[r2SCAN+rVV10 and r2SCAN] Tl2ZnI4 (P21, monoclinic) (remark: signs depend on the cell's orientation): piezoelectric stress coefficient (e34) = -0.02 C/m², piezoelectric stress coefficient (e36) = 0.01 C/m²
[r²SCAN] Ba2La2ZnW2O12 (R-3, rhombohedral), at 300 K: frequency below which heat is carried (50%) = 50 cm-1, frequency below which heat is carried (90%) = 191 cm-1